Calculations on intermetallic CaIn3 in Fm-3m with GGA-PBEsol yield a unit cell volume of 416.2 Å³ and a number of atoms in the cell of 16.